I4/mmm TiAl3(001) on Cmc21 K2Se3(010) | r2SCAN+rVV10 with HSE06 band edges (remark: this method failed a lab check: a barrier's change between two metals on one substrate) | electron Schottky barrier 0.18 eV | hole Schottky barrier 1.30 eV
C(110) (Fd$\bar{3}$m) deposited on Ag$_{2}$SeO$_{4}$(011) (Fddd) | r2SCAN+rVV10 | minimum interfacial distance 1.44 Å
triclinic C$_{6}$Al$_{2}$Cl$_{10}$N$_{2}$S$_{4}$ (space group #2), at 6 GPa | HSE06+D3 | computed bandgap energy 1.57 eV
cubic MnCo$_{2}$Ge (space group #225), Mn-site Al (Al$_{Mn}$), 25% Al | r2SCAN | mean density of states in a window of roughly ±0.4 eV centred on E$_{F}$ 0.341 states/eV per atom | spin polarisation near the Fermi level 47.28 % | total spin moment per cell 16.24 Bohr magnetons | highest spin magnetic moment among all atomic sites 3.263 Bohr magnetons
monoclinic GeSiS$_{3}$ (space group #14), Si-site Al (Al$_{Si}$) | r2SCAN+rVV10 with HSE06 band edges (remark: further charges may be stable) | no. of unpaired e⁻ (charge 0) 1 | no. of unpaired e⁻ (charge -1) 0.00
orthorhombic BaNi$_{5}$Sb$_{3}$ (space group #63) | r2SCAN | Ni–Ni nearest-neighbor distance 2.49 Å | d$_{NN}$(Ni–Sb) 2.51 Å | d$_{NN}$(Ba–Sb) 3.45 Å
ZnTe(110) (F$\bar{4}$3m) on TiS$_{3}$(001) (P2$_{1}$/m) | r2SCAN+rVV10 with HSE06 band edges | VBO (ZnTe relative to TiS$_{3}$) 0.43 eV | CBO (ZnTe relative to TiS$_{3}$) 1.38 eV
tetragonal Y$_{2}$ScAlN (space group #123) | r2SCAN | elastic shear modulus 74.7 GPa | Young's modulus (Y) 179 GPa | Poisson ratio (ν) 0.20 | ρ 4.34 g/cm3 | inverse volume compressibility 99.0 GPa | universal elastic anisotropy index 0.07
SrTi2Nb2O6 (space group P4/mmm) | r2SCAN+U (remark: metallic, and in good metals electrons carry most of the heat) | ratio of bulk to shear moduli (K/G) 1.89 | longitudinal speed of sound 7.61 km/s | transverse sound velocity 4.24 km/s | mean sound velocity v$_{m}$ 4.72 km/s | Debye characteristic temperature 610 K | glass limit of κ$_{lat}$ 1.7 W/m·K
trigonal LaMgCu$_{2}$Ga$_{2}$ (space group #164) | r2SCAN | bulk elastic modulus 82 GPa
tetragonal BaHfRuAs$_{2}$ (space group #119), on the lattice of BaTaRuAs2 | optB86b-vdW | mean density of states in a window of roughly ±0.2 eV centred on E$_{F}$ 0.526 states/eV per atom
YNiHgSn2 (space group I-4m2) | HISS | lowest ω$_{opt}$(Γ) (< 0 if imaginary) -40.68 cm^-1
cubic YAg$_{3}$Pd$_{4}$O$_{12}$ (space group #204) | r2SCAN | Re(ε) at 633 nm 7.2 | imaginary part of the relative permittivity at 633 nm 12
zinc-blende GaAs (space group #216), As-on-Ga antisite paired with As-site Te (As$_{Ga}$–Te$_{As}$) | r2SCAN | pairing energy (As$_{Ga}^{0}$ + Te$_{As}^{+1}$ ⇌ (As$_{Ga}$–Te$_{As}$)$^{+1}$, positive = bound) 0.38 eV
monoclinic ordered Ga$_{0.25}$Al$_{0.75}$N (space group #8) | r2SCAN shifted to the HSE06 gap | index of refraction along b at a wavelength of 589 nm 2.07 | n$_{c}$(589 nm) 2.08 | n(589 nm) for E ⊥ bc 2.11
hexagonal TaNiCu (space group #187) | r2SCAN | N(E$_{F}$) 0.66 per eV per atom
tetragonal Ni$_{12}$AgSb$_{3}$ (space group #123) | r2SCAN | principal EFG component V$_{zz}$ at the Ag site 1.57 ×10²¹ V/m² | asymmetry parameter η of the Ag EFG tensor 0.00
LiTa$_{3}$O$_{8}$(110) (C2/c) deposited on Ba$_{3}$SiO$_{5}$(112) (I4/mcm) | r2SCAN+rVV10 | ideal work of separation 0.99 J/m^2 | minimum interfacial distance 1.80 Å | dipole potential step across the interface 1.24 eV
orthorhombic La$_{3}$BiS$_{6}$ (space group #36) | r2SCAN+rVV10 (remark: has imaginary modes; without LO-TO splitting) | ω$_{max}$(Γ) 308 cm^-1
tetragonal SrCu$_{9}$Si$_{4}$ (space group #140) | r2SCAN | unscreened Drude ħω_p 3.26 eV | minimum principal-axis bare plasma energy ħω_p,min 2.62 eV | lowest plasmon energy ħω_pl 16.49 eV | solar energy absorption of an opaque layer 41 % | luminous transmittance of a 10 nm thick film 17 % | width of the energy range where the principal components of Re ε differ in sign 0.00 eV
tetragonal MgZrBi (space group #129) | r2SCAN | elastic constant C$_{33}$ 139.2 GPa | elastic constant C$_{44}$ 32.56 GPa | Hill-averaged Poisson ratio 0.264 | longitudinal wave velocity of the polycrystalline aggregate 3.989 km/s | polycrystalline shear wave velocity 2.259 km/s | Debye temperature (elastic) 258.0 K
rhombohedral Gd$_{6}$SeO$_{12}$ (space group #148) | r2SCAN | magnetization M 0.00 μ_B/atom
tetragonal V$_{2}$FePtN (space group #123) | r2SCAN | ratio of absorption cross-section to particle volume for a small sphere suspended in water at wavelengths of 400 to 700 nm 14 μm²/μm³ | ratio of absorption cross-section to particle volume for a small sphere suspended in water at wavelengths of 700 to 1350 nm 4.7 μm²/μm³
rhombohedral CuAl$_{2}$Cr$_{3}$Se$_{8}$ (space group #160), at 600 K | r2SCAN | intragrain lattice thermal conductivity along a for a grain size of 100 nm 2.5 W/m·K | single-grain lattice thermal conductivity κ$_{l}$ (b axis, 100 nm grain) 2.5 W/m·K | intragrain lattice thermal conductivity along c for a grain size of 100 nm 2.4 W/m·K
orthorhombic YScZn$_{10}$ (space group #47) | r2SCAN | N(E$_{F}$) 0.30 per eV per atom
monoclinic ordered Sn$_{3}$PSe$_{1.5}$S$_{0.5}$ (space group #12) | r2SCAN+rVV10 | principal EFG component V$_{zz}$ at the S site -1.24 ×10²¹ V/m² | asymmetry parameter η of the S EFG tensor 0.00 | modulus of the sulfur nuclear quadrupole coupling e²Qq/h 2.07 MHz | position of the highest-frequency peak in the sulfur NQR spectrum 1.04 MHz
orthorhombic SrPtIn$_{4}$ (010) (space group #63), terminated by half a layer of In, with In beneath | r2SCAN | surface energy γ 0.79 J/m^2
tetragonal Y$_{2}$ScCu$_{3}$ (space group #123) | PBEsol | elastic constant C$_{33}$ 130.9 GPa | elastic constant C$_{44}$ 41.45 GPa | polarization-averaged intraband plasma energy 4.856 eV | ab-plane unscreened plasma frequency 5.082 eV | c-axis unscreened plasma energy 4.369 eV | direction-averaged ρλ 11.35 10⁻¹⁶ Ω m²
tetragonal BaTe$_{3}$ (space group #113), mobile electrons | r2SCAN + spin-orbit coupling (remark: The undoped crystal's own electrons and holes change the coefficient by 10 μV/K or more up to 10¹⁸ per cm³ at 900 K, and the second set's often at heavier doping and lower temperature too. Those values hang on the gap, and on giving electrons and holes the same relaxation time. r2SCAN usually makes a gap too narrow. HSE06 gives these bands a gap of 1.38 eV) | thermoelectric power (TEP) at 600 K with doping of 1e+18 per cubic centimetre -598 μV K⁻¹ | thermoelectric power (TEP) at 600 K with doping of 1e+19 per cubic centimetre -402 μV K⁻¹ | thermoelectric power (TEP) at 600 K with doping of 1e+20 per cubic centimetre -221 μV K⁻¹ | thermoelectric power (TEP) at 600 K with doping of 1e+21 per cubic centimetre -94 μV K⁻¹
orthorhombic Pd$_{5}$Cu$_{6}$Au (space group #71) | r2SCAN | d$_{NN}$(Pd–Cu) 2.57 Å | d$_{NN}$(Cu–Au) 2.61 Å
orthorhombic ZrCrFe (space group #38) | r2SCAN | average QTAIM charge of Zr 1.22 e | average QTAIM charge of Cr -0.37 e | average QTAIM charge of Fe -0.85 e
hexagonal Dy$_{3}$FeGaS$_{7}$ (space group #173) | r2SCAN and HSE06 (remark: signs depend on the cell's orientation) | piezoelectric strain coefficient d$_{14}$ -0.1 pC/N | piezoelectric strain coefficient d$_{15}$ -3.8 pC/N | piezoelectric strain coefficient d$_{31}$ -3.6 pC/N | piezoelectric strain coefficient d$_{33}$ 12.1 pC/N